RhPd2 (I4/mmm) was studied in r2SCAN meta-GGA, where its calculated electronic band gap equals 0.00 eV.
Within r2SCAN meta-GGA, thomsenolite (NaCaAlF6·H2O) is found to have a 2p-projected electron count per F site in the occupied bands of 5.7 and an occupied F 2p band center relative to the valence band maximum of -1.82 eV.
Cd(VO)2(PO4)2 (P21/c) was studied in r²SCAN+U, where its average atomic basin volume of cadmium from Bader analysis equals 15.4 Å³, its average atomic basin volume of vanadium from Bader analysis equals 7.3 Å³, its average atomic basin volume of phosphorus from Bader analysis equals 2.7 Å³ and its average atomic basin volume of oxygen from Bader analysis equals 14.1 Å³.
GaSb (R-3m) was studied in r2SCAN meta-GGA, where its ρ equals 5.468 g/cm³, its mean NN distance equals 2.566 angstrom, its unit-cell parameter a equals 4.344 angstrom, its c-axis length equals 21.35 angstrom and its minimum distance from Ga to any other atom equals 2.464 angstrom. Experimentally, GaSb (zincblende, F-43m) has a density of 5.614 g/cm³.